DFT results

With DFT (r2SCAN), we obtain for trinickel aluminide (Ni3Al) (space group Pmmn, #59) an E above hull of 46 meV per atom, a cohesive energy of 4.77 eV atom⁻¹, a total DOS at the Fermi energy of 0.87 per eV per atom, an unrenormalised electronic heat capacity coefficient of 8.20 mJ/(mol K²) and a theoretical density of 7.66 g/cm3. Experimentally, Ni3Al (L1_2, Pm-3m) has a cohesive energy of 4.62 eV per atom. Experimentally, Ni3Al (Pm-3m) has a Sommerfeld coefficient of 35.732 mJ/(mol K²) and a density of 7.5 g/cm³.